Sr$_2$CdP$_2$ [No. 36] | r2SCAN+rVV10, at 300 K with vibrations | mean atomic volume at room temperature (r²SCAN, lattice vibrations included): 27.07 Å3/atom